First-principles data

compound; space group; theory; result
N8 Np3 Pa1 Sr4; R-3m; DFT (r2SCAN); "energy above the ground-state hull 5 meV/atom; cohesive energy Ec 5.50 eV atom⁻¹; electronic DOS g(EF) 0.24 per eV per atom; bare Sommerfeld coefficient 9.1 mJ/(mol K²); calculated density 8.70 g/cc; formation energy E_f calculated with spin–orbit coupling (SOC) -1.447 eV atom⁻¹"
PdAu2Bi4; R-3m; r²SCAN+rVV10; "energy above the ground-state hull 51 meV/atom; cohesive energy Ec 3.23 eV atom⁻¹; electronic DOS g(EF) 0.44 per eV per atom; bare Sommerfeld coefficient 7.21 mJ/(mol K²); calculated density 12.35 g/cc; formation energy E_f calculated with spin–orbit coupling (SOC) -0.010 eV atom⁻¹"
InNp2Cl8; C2/m; r²SCAN+rVV10; "energy above the ground-state hull 94 meV/atom; cohesive energy Ec 4.20 eV atom⁻¹; electronic DOS g(EF) 0.59 per eV per atom; bare Sommerfeld coefficient 15.2 mJ/(mol K²); calculated density 5.23 g/cc; formation energy E_f calculated with spin–orbit coupling (SOC) -2.083 eV atom⁻¹"
Ge1 La2 S1; I41/amd; r²SCAN+rVV10; "energy above the ground-state hull 0.0 meV/atom; cohesive energy Ec 5.66 eV atom⁻¹; electronic DOS g(EF) 0.21 per eV per atom; bare Sommerfeld coefficient 2.00 mJ/(mol K²); calculated density 5.67 g/cc"
Ni6 Zn5 Zr1; P2/m; DFT (r2SCAN); "energy above the ground-state hull 50 meV/atom; cohesive energy Ec 3.68 eV atom⁻¹; electronic DOS g(EF) 0.43 per eV per atom; bare Sommerfeld coefficient 12.2 mJ/(mol K²); calculated density 8.63 g/cc"
Mg1 Te8 Tl4 U3; R-3m; r²SCAN+rVV10; "energy above the ground-state hull 1 meV/atom; cohesive energy Ec 3.89 eV atom⁻¹; electronic DOS g(EF) 0.20 per eV per atom; bare Sommerfeld coefficient 7.5 mJ/(mol K²); calculated density 7.75 g/cc; formation energy E_f calculated with spin–orbit coupling (SOC) -0.762 eV atom⁻¹"
Co1 Cr1 Cs2 Se4; Fddd; r²SCAN+rVV10; "energy above the ground-state hull 29 meV/atom; cohesive energy Ec 3.56 eV atom⁻¹; electronic DOS g(EF) 0.26 per eV per atom; bare Sommerfeld coefficient 4.96 mJ/(mol K²); calculated density 4.51 g/cc"
Ba4 Cu3 In1; Pmm2; DFT (r2SCAN); "energy above the ground-state hull 101 meV/atom; cohesive energy Ec 2.87 eV atom⁻¹; electronic DOS g(EF) 0.96 per eV per atom; bare Sommerfeld coefficient 18.00 mJ/(mol K²); calculated density 5.17 g/cc"
Au3 Ba6 In1; P21/m; DFT (r2SCAN); "energy above the ground-state hull 39 meV/atom; cohesive energy Ec 3.07 eV atom⁻¹; electronic DOS g(EF) 0.75 per eV per atom; bare Sommerfeld coefficient 17.7 mJ/(mol K²); calculated density 5.87 g/cc; formation energy E_f calculated with spin–orbit coupling (SOC) -0.577 eV atom⁻¹"
Bi2 Rh1 Y1; P4/nmm; r²SCAN+rVV10; "energy above the ground-state hull 54 meV/atom; cohesive energy Ec 4.45 eV atom⁻¹; electronic DOS g(EF) 0.50 per eV per atom; bare Sommerfeld coefficient 4.76 mJ/(mol K²); calculated density 10.4 g/cc; formation energy E_f calculated with spin–orbit coupling (SOC) -0.602 eV atom⁻¹"
La14CSb8O7; P4bm; r²SCAN+rVV10; "energy above the ground-state hull 17 meV/atom; cohesive energy Ec 5.95 eV atom⁻¹; electronic DOS g(EF) 0.12 per eV per atom; bare Sommerfeld coefficient 8.1 mJ/(mol K²); calculated density 6.15 g/cc; formation energy E_f calculated with spin–orbit coupling (SOC) -2.312 eV atom⁻¹"
Ba4Sr2Ca5; Pbam; DFT (r2SCAN); "energy above the ground-state hull 30 meV/atom; cohesive energy Ec 2.00 eV atom⁻¹; electronic DOS g(EF) 0.84 per eV per atom; bare Sommerfeld coefficient 21.9 mJ/(mol K²); calculated density 2.58 g/cc"
Ca1 Pt1 Rh1 Y1; P4mm; DFT (r2SCAN); "energy above the ground-state hull 52 meV/atom; cohesive energy Ec 5.22 eV atom⁻¹; electronic DOS g(EF) 0.28 per eV per atom; bare Sommerfeld coefficient 2.60 mJ/(mol K²); calculated density 8.64 g/cc; formation energy E_f calculated with spin–orbit coupling (SOC) -0.865 eV atom⁻¹"
Co2 Np1 Rb2 S4; C2/m; DFT (r2SCAN); "energy above the ground-state hull 30 meV/atom; cohesive energy Ec 4.28 eV atom⁻¹; electronic DOS g(EF) 0.22 per eV per atom; bare Sommerfeld coefficient 4.68 mJ/(mol K²); calculated density 5.06 g/cc; formation energy E_f calculated with spin–orbit coupling (SOC) -1.248 eV atom⁻¹"
Ba3 Ge4 Mg7; C2/m; DFT (r2SCAN); "energy above the ground-state hull 74 meV/atom; cohesive energy Ec 2.82 eV atom⁻¹; electronic DOS g(EF) 0.32 per eV per atom; bare Sommerfeld coefficient 10.6 mJ/(mol K²); calculated density 3.96 g/cc"
HfRhIrZn; F-43m; DFT (r2SCAN); "energy above the ground-state hull 0.0 meV/atom; cohesive energy Ec 5.96 eV atom⁻¹; electronic DOS g(EF) 0.11 per eV per atom; bare Sommerfeld coefficient 1.04 mJ/(mol K²); calculated density 14.66 g/cc; formation energy E_f calculated with spin–orbit coupling (SOC) -0.855 eV atom⁻¹"